Calculated properties

| Compound | Symmetry | Functional | Unit cell volume [Å³] | Number of formula units Z | Volume per atom [Å³] |
|---|---|---|---|---|---|
| Hf2Sn2S5Se3 | Pm | r2SCAN+D3(BJ) | 288.9 | 1 | 24.07 |